DFT results

* RuO4 (space group C2/c), -3% biaxial strain in the (100) plane: G0W0+BSE first bright exciton energy E<sub>X</sub> 3.722 eV
* CdNiF<sub>6</sub> (space group R-3), +1% [0001] uniaxial strain: HSE06+BSE first bright exciton energy E<sub>X</sub> 2.977 eV
* CoAsO<sub>4</sub> (space group C2/m): G0W0+BSE first bright exciton energy E<sub>X</sub> 2.592 eV
* C5FeO5 (space group C2/c), at 3 GPa: HSE06+BSE first bright exciton energy E<sub>X</sub> 2.691 eV
* CsRbPtH4 (space group I-4m2): HSE06+BSE first bright exciton energy E<sub>X</sub> 2.310 eV
* PtSeSO<sub>8</sub> (space group Cm): HSE06+BSE first bright exciton energy E<sub>X</sub> 2.857 eV